Computed values

With r²SCAN, we obtain for YAg₂Zn₅ (space group #71) a (ρλ)_max (worst transport axis) of 17.6 ×10⁻¹⁶ Ω m². Calculations on Sr6TeSe2S3 (space group C2/m) (at 600 K) with r2SCAN+rVV10 yield a lattice thermal conductivity (k_L) of 2.5 W/m·K, a phonon thermal conductivity of the isotopically pure crystal of 2.5 W/m·K, a phonon thermal conductivity κ_ph in grains of size 100 nm of 1.8 W/m·K, a lattice thermal diffusivity of 1.8 mm²/s, a ρc_v of 1.37 MJ/(m³ K) and an anharmonic phonon line width in % of frequency (heat-capacity-weighted average) of 3.1.